First-principles data

* MAX-phase Zr$_2$GaC: r2SCAN volume 17.0 Å³ per atom
* Pm$_4$SmN$_5$ [No. 79]: r2SCAN energy of formation -1.69 eV per atom